Q: What does rVV10 give for GaSBr in Pmn21?
A: The theoretical largest energy gap near the Fermi level is 1.668 eV and the theoretical energy gap between occupied and unoccupied states is 1.668 eV.

Task: estimate the ωB97X result for ZrNbNO3 in P21.
Answer: theoretical largest energy gap near the Fermi level 8.674 eV and theoretical energy gap between occupied and unoccupied states 8.674 eV